DFT results

Formula & Symmetry & System & Functional & Result \\
\hline
LiPuSbS4 & Imma & - & r2SCAN+rVV10 & energy above hull 66 meV/atom; cohesive energy 4.09 eV/atom; density 4.83 g/cm³; formation energy with spin-orbit coupling -1.182 eV/atom \\
Ge4SeS3 & P-1 & selenium antisite on the germanium site (SeGe), 2i site at (0.24, 0.86, 0.37) & DD-RSH-CAM & transition level above valence band (0/-2) 0.85 eV; transition level below conduction band (0/-2) 0.77 eV \\
Sc4SnO & C2/c & - & r2SCAN & bulk modulus 81 GPa \\
Ta8Fe & I4/mmm & - & r2SCAN & field gradient Vzz (Fe) 3.24 ×10²¹ V/m²; field gradient's asymmetry (Fe) 0.08 \\